We ran r²SCAN on Ni₂Mn (I4₁/amd) and found that its volume of the conventional unit cell (24 atoms) is 276.2 Å³ and its volume per atom is 11.51 Å³.
When lithium hexafluoroplatinate(IV) (Fm3̄m) is calculated with LDA, the conventional cell volume is 419.2 Å³ and the number of formula units Z is 4.